First-principles data

Within r2SCAN, LaRhS3 [#62] is found to have a normalized first moment of the occupied S 3p projected density of states about the VBM of -3.33 eV. AgCuCdSiS4 [I-4] was studied in r2SCAN, where its electron-phonon contribution to the band gap temperature coefficient at 300 K (fixed lattice) equals -0.22 meV/K, its fixed-lattice el-ph contribution to ΔE_g(ZPR) equals -79 meV and its electron-phonon renormalization of the band gap at 300 K (fixed lattice) equals -117 meV. AgZnF6 [#148] was studied in r2SCAN, where its volume per atom equals 12.8 Å³/atom. Within PET-MAD-S 1.6 (machine-learned potential), BaCd2F6 [#71] is found to have a lowest ω_opt(Γ) (< 0 if imaginary) of 77.41 cm⁻¹. Within HISS+SOC, the (110) surface of Sc2AsSb [P4/mmm] (11.2 Å film) is found to have an E_vac − E_VBM of 4.54 eV. Within r2SCAN, GdOH [#166] is found to have a calculated band-gap energy of 2.81 eV. Within r2SCAN, MnCoZn [#107] is found to have a dip position in the reflection spectrum of 670 nm and a reflectivity at the bottom of the spectral dip of 42 %. SrLaAu2P2 [#164] was studied in PBEsol, where its lowest ω_opt(Γ) (< 0 if imaginary) equals 62.01 cm⁻¹. Bi6Zn2Ru8O27(110) surface [#5] was studied in r2SCAN (remark: perhaps lowered by a distortion), where its surface formation energy equals 1.03 J/m². CsLuSc2Zr2N6 [#164] was studied in PBEsol, where its B_0 equals 161 GPa. K3VSi2O7 [#63] was studied in r2SCAN+U, where its electron effective mass equals 3.60 mₑ. Within r2SCAN+rVV10 with HSE06 band edges, Pbam Pb3O4(110) on Fm-3m CaF2(111), fit 2 is found to have a valence band offset (film relative to the substrate) of 4.34 eV and a conduction band offset (film relative to the substrate) of -3.41 eV.